Calculated properties

Ca1 Pd4 Si2 [#136] by r2SCAN -> Pd–Si nearest-neighbor distance 2.45 angstrom, Ca–Si nearest-neighbor distance 3.00 angstrom
Co1 Pt3 [#123] by r2SCAN -> Co–Pt nearest-neighbor distance 2.63 angstrom, Pt–Pt nearest-neighbor distance 2.72 angstrom
Au4 Bi2 Ge1 [#11] by r2SCAN -> Au–Ge nearest-neighbor distance 2.49 angstrom, Au–Bi nearest-neighbor distance 2.86 angstrom
Au1 C1 Nb2 [#166] by r2SCAN -> Nb–C nearest-neighbor distance 2.18 angstrom, Nb–Au nearest-neighbor distance 2.93 angstrom
C1 Te3 Y4 [#65] by r2SCAN+rVV10 -> Y–C nearest-neighbor distance 2.49 angstrom, Y–Te nearest-neighbor distance 2.99 angstrom
Ir1 La1 Sn5 [#123] by r2SCAN -> Ir–Sn nearest-neighbor distance 2.80 angstrom, La–Sn nearest-neighbor distance 3.33 angstrom
La1 Ni10 Sr1 [#47] by r2SCAN -> Ni–Ni nearest-neighbor distance 2.41 angstrom, La–Ni nearest-neighbor distance 2.85 angstrom, Sr–Ni nearest-neighbor distance 2.90 angstrom
Be1 Cs1 Gd1 S3 [#63] by r2SCAN+rVV10 -> Be–S nearest-neighbor distance 2.08 angstrom, Gd–S nearest-neighbor distance 2.71 angstrom, Cs–S nearest-neighbor distance 3.51 angstrom
Sc2BiSe [R3m] by r2SCAN -> Sc–Se nearest-neighbor distance 2.73 angstrom, Sc–Bi nearest-neighbor distance 2.98 angstrom
TaOIBrCl [C2/m] by r2SCAN+rVV10 -> Ta–O nearest-neighbor distance 1.92 angstrom, Ta–Cl nearest-neighbor distance 2.28 angstrom, Ta–I nearest-neighbor distance 2.65 angstrom, Ta–Br nearest-neighbor distance 2.70 angstrom
Lu2 Mo1 O6 [#121] by r2SCAN -> Mo–O nearest-neighbor distance 1.77 angstrom, Lu–O nearest-neighbor distance 2.23 angstrom
Fr2 Li2 O4 Si1 [#2] by r2SCAN -> Si–O nearest-neighbor distance 1.62 angstrom, Li–O nearest-neighbor distance 1.89 angstrom, Fr–O nearest-neighbor distance 2.94 angstrom, Fr–Li nearest-neighbor distance 3.04 angstrom
Ba1 Cl5 Cs1 Li2 [#123] by r2SCAN+rVV10 -> Li–Cl nearest-neighbor distance 2.30 angstrom, Ba–Cl nearest-neighbor distance 3.13 angstrom, Cs–Cl nearest-neighbor distance 3.53 angstrom
C2 Fr2 K1 O6 [#12] by r2SCAN -> C–O nearest-neighbor distance 1.28 angstrom, K–O nearest-neighbor distance 2.71 angstrom, Fr–O nearest-neighbor distance 3.20 angstrom
F6 Li1 Rb2 Rh1 [#225] by r2SCAN -> Rh–F nearest-neighbor distance 2.00 angstrom, Li–F nearest-neighbor distance 2.11 angstrom, Rb–F nearest-neighbor distance 2.91 angstrom
K2 Np3 O12 V1 [#12] by r2SCAN -> V–O nearest-neighbor distance 1.79 angstrom, Np–O nearest-neighbor distance 1.91 angstrom, K–O nearest-neighbor distance 3.20 angstrom
C6H18O8P2Zn [#15] by r2SCAN+rVV10 -> H–O nearest-neighbor distance 0.98 angstrom, H–C nearest-neighbor distance 1.09 angstrom, P–O nearest-neighbor distance 1.51 angstrom, Zn–O nearest-neighbor distance 1.93 angstrom
Au6 In1 Sc2 [#12] by r2SCAN -> Au–Au nearest-neighbor distance 2.85 angstrom, Au–In nearest-neighbor distance 2.86 angstrom, Sc–Au nearest-neighbor distance 2.87 angstrom
Ge1 In2 Li2 Se6 [#9] by r2SCAN+rVV10 -> Ge–Se nearest-neighbor distance 2.32 angstrom, In–Se nearest-neighbor distance 2.60 angstrom, Li–Se nearest-neighbor distance 2.64 angstrom
Sc8Ge3SbTe4 [R-3m] by r2SCAN -> Sc–Ge nearest-neighbor distance 2.74 angstrom, Sc–Sb nearest-neighbor distance 2.85 angstrom, Sc–Te nearest-neighbor distance 2.93 angstrom
Ru2RhAl3 [P4/mmm] by r2SCAN -> Ru–Al nearest-neighbor distance 2.56 angstrom, Rh–Al nearest-neighbor distance 2.60 angstrom
Au1 Ni1 V6 [#200] by r2SCAN -> V–V nearest-neighbor distance 2.31 angstrom, V–Ni nearest-neighbor distance 2.65 angstrom, V–Au nearest-neighbor distance 2.68 angstrom
ordered Zr0.25Ti0.75Se2 [#166] by r2SCAN+rVV10 -> Ti–Se nearest-neighbor distance 2.56 angstrom, Zr–Se nearest-neighbor distance 2.66 angstrom
Au2 Mn1 Pd1 [#123] by r2SCAN -> Au–Au nearest-neighbor distance 2.77 angstrom, Mn–Au nearest-neighbor distance 2.78 angstrom, Pd–Au nearest-neighbor distance 2.80 angstrom